| Compound | Space group | Method | Result |
|---|---|---|---|
| AlCl2F | C2/m, monoclinic | optB86b-vdW | unit-cell volume (Z = 4) 318.4 Å³; volume per atom 19.90 Å³ |
| Sr2MgIn3 | Cm, monoclinic | DFT (r2SCAN) | conventional cell volume 361.1 Å³; number of atoms in the cell 12; volume per atom 30.09 Å³ |
| TlI | F-43m, cubic | DFT (PBE) | unit-cell volume (Z = 4) 502.2 Å³ |
| naquite (FeSi) | - | hybrid DFT (HSE06) | unit cell volume (8 atoms) 84.11 Å³; volume per atom 10.51 Å³ |
| Hf3Se2Te4 | P-3m1 | HSE06+D3(BJ) | cell volume V 239.3 Å³; number of formula units Z 1 |
| alpha-SnSe | Pnma, orthorhombic | LAK | cell volume V (Z = 4) 256.8 Å³; volume per atom 32.10 Å³ |
| TiRhAs | F-43m, cubic | r²SCAN+rVV10 | unit-cell volume 199.2 Å³; number of atoms in the cell 12; volume per atom 16.60 Å³ |
| C18H17N3S2 | P2_1, monoclinic | r²SCAN+rVV10 | unit-cell volume (Z = 2) 786.4 Å³ |
| ordered Cs1.875Li0.125PdI2Cl4 | C2, monoclinic | HSEsol | volume of the conventional unit cell (144 atoms) 4712 Å³; volume per atom 32.72 Å³ |
| double perovskite Sr2YSbO6 | - | DFT (r2SCAN) | cell volume V 281.2 Å³; number of atoms in the cell 20 |
| TaAs2 | I4/mmm, tetragonal | rev-vdW-DF2 | unit cell volume 102.0 Å³; number of formula units Z 2 |
| ordered Zn0.5Cd0.5S0.25Se0.25Te0.5 | Amm2, orthorhombic | MACE-MPA-0+D3(BJ) (machine-learned potential) | unit cell volume (16 atoms) 441.2 Å³ |